Simulation summary

LiRu2Si2 [I4/mmm] / r2SCAN / total spin moment 0.00 μB per formula unit